First-principles data

Task: estimate the WC result for MgZnSi (P-62m).
Answer: density of states N(E) averaged over approximately EF ± 0.2 eV 0.278 states/eV per atom

Task: estimate the r2SCAN result for PdSb2O6 (P321).
Answer: magnitude of the Pd spin magnetic moment with spin-orbit coupling 1.23 μ_B

Task: estimate the MACE-MPA-0 (machine-learned potential) result for Ni2CuAl3 (P3m1) (remark: without LO-TO splitting).
Answer: ω_max(Γ) 333 cm-1

Task: estimate the r2SCAN result for ScNi5Al2 (I4/mmm).
Answer: reflectivity at 450 nm 52 %, reflectivity at 550 nm 59 %, reflectivity at 633 nm 58 % and reflectivity at 650 nm 58 %

Task: estimate the r2SCAN result for a (015)-oriented TiWP2 surface (Imm2).
Answer: γ_surf 2.32 J/m2

Q: What does r2SCAN give for Nb4Cu (C2/m)?
A: The softest optical mode frequency at q = 0 (negative if unstable) is 84.52 cm-1.

Q: What does r2SCAN give for Fe3Pd12Ga (P4/mmm)?
A: The d ln μ/d ln V of the magnetic moment μ is 0.16 and the bulk modulus B is 184 GPa.

Task: estimate the r²SCAN with HSE06 band edges result for a Ga-on-S antisite defect in Y3GaS6 (Cmc2_1) (4a position (0, 0.46, 0.77), optimal growth conditions for forming this defect) (remark: further charges may be stable).
Answer: E_form at the VBM (q = -3) 12.06 eV

Q: What does r2SCAN give for Na4Cd3MoO8 (R-3m)?
A: The Vzz(Cd) is -13.4 ×10²¹ V/m², the asymmetry parameter of the electric field gradient at Cd is 0.95, the Vzz(Mo) is -0.35 ×10²¹ V/m², the asymmetry parameter of the electric field gradient at Mo is 0.00, the Mo quadrupolar coupling magnitude is 0.188 MHz and the highest nuclear quadrupole resonance frequency of molybdenum is 0.056 MHz.

Q: What does r2SCAN give for CaPtGe2 (Immm)?
A: The plasma frequency is 3.67 eV, the root-mean-square Fermi velocity is 5.88 ×10⁵ m/s, the resistivity–mean free path product (ρλ) is 23.0 ×10⁻¹⁶ Ω m², the ħω_p,min is 2.52 eV, the largest principal plasma frequency is 4.80 eV and the electrical resistivity times electron mean free path (ρ·λ) for transport along the best axis is 14.6 ×10⁻¹⁶ Ω m².

Task: estimate the r²SCAN+D3 result for Sr2PbO4-type Cd2SnO4.
Answer: formation energy from the elements -1.59 eV atom⁻¹

Task: estimate the PBEsol result for Mg2La2Sb2O (I4/mmm).
Answer: formation energy from the elements -1.41 eV atom⁻¹